| Crystal | Space group | Method | Result |
|---|---|---|---|
| AgBa2C | #1 | r²SCAN | unit cell volume (Z = 20) 2686 Å³; volume per atom 33.58 Å³ |
| NiGeO3 | #61 | r2SCAN+U | unit cell volume (Z = 16) 889.6 Å³ |